Calculated properties

LaEu₃Pd₄ (Im3̄m) / r2SCAN, Reuss's bound at 300 K / bulk modulus in the Reuss approximation at T = 300 K from the r2SCAN meta-GGA 61 GPa
beta-beryllium monoxide / r2SCAN, Reuss's bound at 300 K / bulk modulus in the Reuss approximation at T = 300 K from the r2SCAN meta-GGA 202 GPa [lab value: BeO (bromellite, P63mc): bulk modulus 210 GPa]
ScReB₂ (Pnma) / r2SCAN, Reuss's bound at 300 K / bulk modulus in the Reuss approximation at T = 300 K from the r2SCAN meta-GGA 227.7 GPa
CaSiP₂ (P2₁2₁2₁) / r2SCAN, Reuss's bound at 300 K / bulk modulus in the Reuss approximation at T = 300 K from the r2SCAN meta-GGA 57.6 GPa
MgBe₄S₅ (I4̄) / r2SCAN, Reuss's bound at 300 K / bulk modulus in the Reuss approximation at T = 300 K from the r2SCAN meta-GGA 84.5 GPa
Na3Dy(BO3)2 (P212121) / r2SCAN, Reuss's bound at 300 K / bulk modulus in the Reuss approximation at T = 300 K from the r2SCAN meta-GGA 63.7 GPa
WReAl (P4/nmm) / r2SCAN, Reuss's bound at 300 K / bulk modulus in the Reuss approximation at T = 300 K from the r2SCAN meta-GGA 254.4 GPa